{"formula": "rhombohedral BaGeF6 (11-20) with a cubic TiN (100) overlayer", "xc": "r2SCAN+rVV10 with HSE06 band edges", "remark": "this method failed a lab check: a barrier's change between two metals on one substrate", "φBn [eV]": 0.711, "φBp [eV]": 7.84}
{"formula": "C substituting for As at the Pd(001)/GaAs(001) interface", "case": "1.56×10¹⁴ per cm²", "xc": "HSE06 hybrid DFT", "remark": "an idealized interface; the same calculation in r2SCAN failed its lab check on Si and Ge", "Schottky barrier height for electrons, φBn [eV]": 0.98, "hole Schottky barrier height [eV]": 0.37}
{"formula": "interface between La0.7Ta0.3O1.8 and GaN", "xc": "r2SCAN with hybrid band edges", "remark": "a learned potential made the glass; this method failed a lab check: barrier for electrons", "conduction band offset (La0.7Ta0.3O1.8 minus GaN) [eV]": 2.146}
{"formula": "RuAl (110)/monolayer GeSe contact", "xc": "r2SCAN+rVV10 with HSE06 band edges", "remark": "the sheet didn't stay whole; this method failed a lab check: a barrier's change between two contacts, against spectra", "φBn [eV]": 0.888, "φBp [eV]": 0.983}
{"formula": "W in place of Ti at the interface of TiN(001) on Si(001)", "case": "1.35×10¹⁴ per cm²", "xc": "r2SCAN meta-GGA", "remark": "an idealized interface; this method failed its lab check", "Schottky barrier height for electrons, φBn [eV]": 0.52, "hole Schottky barrier height [eV]": 0.26}
{"formula": "Pt3Sn (111)/monolayer arsenene contact", "xc": "r2SCAN+rVV10 with HSE06 band edges", "remark": "this method failed a lab check: a barrier's change between two contacts, against spectra", "φBn [eV]": 0.743, "φBp [eV]": 1.36}
{"formula": "cubic GaAs (100) with an orthorhombic CrB (010) overlayer", "xc": "r2SCAN+rVV10 with HSE06 band edges", "remark": "this method failed a lab check: a barrier's change between two metals on one substrate", "φBn [eV]": 1.03, "φBp [eV]": 0.27}
{"formula": "chalcopyrite CuAlTe2 (110) with a cubic Fe (110) overlayer, lattice match 2", "xc": "r2SCAN+rVV10 with HSE06 band edges", "remark": "this method failed a lab check: a barrier's change between two metals on one substrate", "φBn [eV]": 1.21, "φBp [eV]": 0.900}